Simulation summary

We ran DFT (r2SCAN) on tetragonal Ti2SiAs3 (P-4m2) and found that its unit cell volume (Z = 1) is 96.84 Å³.